{"formula": "cubic Hg4TeS3", "sg": "P-43m", "xc": "DFT-PBEsol", "calculated E_gap [eV]": 0.00}
{"formula": "rhombohedral YPt2Al", "sg": "R-3m", "xc": "DFT (r2SCAN)", "ρ_calc [g/cm^3]": 11.01, "cohesive energy [eV/atom]": 5.96, "DOS at EF [per eV per atom]": 0.50}
{"formula": "tetragonal Na2InAlS4", "sg": "I-4", "xc": "r2SCAN+rVV10", "net spin moment [μB/atom]": 0.00}
{"formula": "YbMgAg", "sg": "Pnma", "xc": "DFT-PBE", "rigidity modulus [GPa]": 19, "Young's modulus of elasticity [GPa]": 49}